First-principles data

## DyThNi4 (space group Pmmm)
r2SCAN results
conventional cell volume: 104.9 Å³
number of formula units Z: 1
volume per atom: 17.48 Å³

## CdFeO2 (space group I4122)
r2SCAN results
remark: doubtful
conventional cell volume (16 atoms): 220.6 Å³